First-principles data

Br₁₂Mn₅Pb (space group No. 12) by r²SCAN+U+rVV10 → field gradient Vzz (Pb) 5.25 ×10²¹ V/m², field gradient's asymmetry (Pb) 0.01
Al₆Au₁₂Sr (space group No. 166) by DFT-r2SCAN → states at Fermi level with spin-orbit coupling 0.28 per eV per atom